First-principles data

| Compound | Space group | Functional | Density of states at the Fermi level [per eV per atom] |
|---|---|---|---|
| cubic Zr2Ru6C | Fm-3m, no. 225 | r2SCAN | 0.69 |
| orthorhombic YNb4N6 | Cmcm, no. 63 | r2SCAN | 0.20 |
| rhombohedral Ba3Pd7Ag2 | R-3m, no. 166 | r2SCAN | 0.20 |
| orthorhombic La2RhPtSi4 | Amm2, no. 38 | r2SCAN | 0.46 |
| orthorhombic MoPd5Pt2 | Pbam, no. 55 | r2SCAN | 0.86 |
| rhombohedral Hf2AlC | R-3m, no. 166 | r2SCAN | 0.24 |
| tetragonal Y2Au4ZnSi3 | P-4m2, no. 115 | r2SCAN | 0.28 |
| orthorhombic CaLa2Pd | Pnma, no. 62 | r2SCAN | 0.73 |